DFT results

r2SCAN+rVV10 gives SnIF (Pnma) a cell volume (12 atoms) of 332.8 Å³.
GGA-PBEsol gives Ca2FeO3Cl (P4/nmm) a cell volume (14 atoms) of 194.7 Å³.
r2SCAN+rVV10 predicts that zinc-blende AlAs (F-43m) has a cell volume of 181.8 Å³ and a number of atoms in the cell of 8.
Tersoff (force field) gives SiC (R-3m) a cell volume (hexagonal axes) of 127.9 Å³, a number of atoms in the cell of 12 and a volume per atom of 10.66 Å³.